Calculated properties

compound, symmetry, theory, result
F₆GaInMn, "P312, trigonal", GGA-PBEsol, unit cell volume (Z = 1) 147.1 Å³
IMgNSr, "P-6m2, hexagonal", GGA-PBEsol, unit cell volume 171.1 Å³; number of formula units Z 2